Computed values

Formula; Symmetry; System; Theory; Electronic contribution to the dielectric constant as entered in AMSET
CuAu3Ga2Al2Te8; P2, no. 3; -; perturbation theory (r2SCAN); 12.1
BaCu2O4; I41/a, no. 88; temperature: 900, bands: hse06, carriers: electrons, doping: 19; perturbation theory (r2SCAN); 8.3
LuCuTe2; P3m1, no. 156; temperature: 900, bands: hse06, carriers: electrons, doping: 19; perturbation theory (r2SCAN); 10.5